Task: estimate the PET-OMAD-S (machine-learned potential) result for TiHf2Si6 (space group C222).
Answer: volume of the conventional unit cell 273.4 Å³, number of formula units Z 2 and volume per atom 15.19 Å³

Q: What does mBEEF give for ZnHg₂MgTe₄ (space group P3m1)?
A: The cell volume V is 263.8 Å³ and the number of formula units Z is 1.

Q: What does DFT-PBEsol give for TiK₂TeO₆ (space group Fm-3m)?
A: The unit-cell volume (Z = 4) is 478.1 Å³.

Q: What does DFT-r2SCAN give for half-Heusler IrTiAs?
A: The volume of the unit cell is 205.9 Å³ and the number of formula units Z is 4.

Task: estimate the DFT-r2SCAN result for CoAuS₂ (space group P2/c).
Answer: unit cell volume (8 atoms) 132.8 Å³

Q: What does r2SCAN+rVV10 give for MoNSeO₇ (space group P-1)?
A: The cell volume is 282.0 Å³ and the number of atoms in the cell is 20.

Q: What does MACE-MPA-0 (machine-learned potential) give for Y2ScTl9 (space group P-3m1)?
A: The volume of the unit cell is 321.0 Å³ and the number of formula units Z is 1.

Q: What does DFT-r2SCAN give for AlPd₄CsGe₂ (space group P4/mmm)?
A: The unit cell volume is 174.9 Å³, the number of formula units Z is 1 and the volume per atom is 21.86 Å³.

Q: What does SevenNet-l3i5 (machine-learned potential) give for GaB₂N₂As (space group P3m1)?
A: The cell volume (Z = 1) is 61.92 Å³.

Q: What does DFT-r2SCAN give for ZnCd₅S₄Te₂ (space group Cm)?
A: The unit cell volume is 657.5 Å³ and the number of formula units Z is 2.

Task: estimate the DFT-PBE result for Ta₂O₅ (space group Pmm2).
Answer: volume of the unit cell 175.1 Å³ and number of atoms in the cell 14

Q: What does r2SCAN+rVV10 give for TiCoCsO₄ (space group P2₁/m)?
A: The cell volume V is 201.3 Å³ and the number of formula units Z is 2.